Computed values

Cu4TiSc [No. 123]
functional: DFT (r2SCAN)
magnitude of the Ti quadrupole coupling constant: 10.2 MHz
highest ν_NQR(Ti): 2.19 MHz

Au4CuMg2Y [No. 166]
functional: DFT (r2SCAN)
R(450 nm): 55 %
R(550 nm): 61 %
R(633 nm): 74 %
R(650 nm): 75 %